crystal  space group  case  method  result
Na$_2$O$_2$  #189  -  r²SCAN  r2SCAN electronic dielectric constant 2.36
graphite (C)  P63/mmc  sheet, 2 layers  rev-vdW-DF2  cleaving energy 0.39 J m-2
Y4CuSe3  I4/mmm  (100) surface  r2SCAN+rVV10  workfunction 3.11 eV
La$_3$Th  #223  -  r2SCAN+rVV10  ΔH$_f$ 0.16 eV per atom
INTa  #156  nanosheet, 2L  PBE+D3(BJ)  cleaving energy 0.60 J m-2
Mg2RhPt  Fm-3m  -  r²SCAN  phonon-limited resistivity at 300 K along the most conductive direction (r2SCAN) 3.65 μΩ-cm; ratio of the largest to the smallest principal resistivity calculated with r2SCAN 1; phonon contribution to the resistivity at 77 K (Ziman formula, r2SCAN meta-GGA) 0.63 μΩ-cm; phonon-limited temperature coefficient of resistivity α (r2SCAN, 300 K) 0.361 % per K; Drude mean free time of electrons at 300 K from the r2SCAN functional 33.5 fs; Drude plasma frequency calculated with r2SCAN 6.33 eV
Tl2Sb2S  R3m  -  r2SCAN+rVV10  mass per unit volume 7.34 g/cm³; energy above the convex hull of competing phases 27 meV per atom; atomization energy per atom 2.90 eV per atom; electronic density of states at the Fermi level N(E$_F$) 0.09 per eV per atom
AlCu$_2$Ni  #216  -  PBEsol  cell volume per atom 11.6 Å³ per atom